DFT results

Compound & Space group & Case & Method & Remark & Result \\
\hline
BaIrGa & P4/nmm & - & r2SCAN+rVV10 & - & σ_abs/V for a small spherical nanoparticle in water at λ = 400–700 nm 17 μm²/μm³; σ_abs/V for a small spherical nanoparticle in water at λ = 700–1350 nm 4.4 μm²/μm³ \\
orthorhombic CrTeI & No. 59 & - & r2SCAN+rVV10 & - & formation energy from the elements -0.53 eV atom⁻¹ \\
monoclinic Ti2ZnCaO6 & No. 15 & - & r2SCAN meta-GGA & - & √⟨u²⟩ per Cartesian component for Ca at 298 K 0.100 Å; √⟨u²⟩ per Cartesian component for Zn at 298 K 0.093 Å; √⟨u²⟩ per Cartesian component for Ti at 298 K 0.075 Å; √⟨u²⟩ per Cartesian component for O at 298 K 0.098 Å \\
orthorhombic CrSiO3 & No. 51 & magnetic configuration: parallel & PBEsol+SOC & - & highest spin magnetic moment among all atomic sites 3.578 μ_B; largest magnitude of the atomic orbital moment μL 0.014 μ_B \\
orthorhombic Al2GaPt5 & No. 55 & - & r2SCAN meta-GGA & - & computed band gap including spin-orbit coupling 0.00 eV \\
TmMnO3 & P63cm & - & r2SCAN+U & - & mean net atomic charge of Tm from Bader analysis 2.21 e; mean net atomic charge of Mn from Bader analysis 1.79 e; mean net atomic charge of O from Bader analysis -1.34 e \\
(01-12) rhombohedral Al9Sr5 surface & No. 166 & Sr-terminated, with Al and Sr beneath & r2SCAN meta-GGA & - & electron work function 2.45 eV \\
monoclinic Ag2K2GeBr6 & No. 12 & - & r2SCAN + spin-orbit coupling & - & valence-band spin splitting 0.00 meV; k-linear spin-splitting coefficient of the valence band 0.00 eV Å; energy separation of the spin-split conduction bands 0.00 meV; conduction-band spin-splitting coefficient α 0.00 eV Å \\
Hf4IrRh3As4 & P-43m & - & DFT (PBEsol) & doubtful: the gap is so narrow that the bands may be inverted & hole effective mass (harmonic mean over directions) 0.197 m0 \\
orthorhombic VCs2I5 & No. 42 & - & r2SCAN+U+rVV10 & - & mean net atomic charge of Cs from Bader analysis 0.84 e; mean net atomic charge of V from Bader analysis 1.40 e; mean net atomic charge of I from Bader analysis -0.61 e \\
trigonal PbGe2O6 & No. 162 & - & r2SCAN shifted to the HSE06 gap & - & ordinary index no at 589 nm (E ⊥ c) 2.37; c-axis refractive index at 589 nm 2.33 \\
Au(111) on ThO2(110) (fluorite structure) & - & - & r2SCAN+rVV10 & - & interfacial separation 2.71 Å \\
ScHfFeCu & P4mm & - & r2SCAN meta-GGA & - & net magnetization 0.16 μB per atom \\
Au on Ga2AsP(110) & - & - & r2SCAN meta-GGA & - & interface energy 0.63 J/m2 \\
Cu2Mn(PO4)2 & P1 & - & r2SCAN+U & - & E above hull 7 meV atom⁻¹; D_calc 4.18 g/cm3 \\
hexagonal Sn2Zr6P & No. 189 & - & r2SCAN meta-GGA & - & σ_abs/V for a small spherical nanoparticle in water at λ = 400–700 nm 16 μm²/μm³; σ_abs/V for a small spherical nanoparticle in water at λ = 700–1350 nm 4.1 μm²/μm³ \\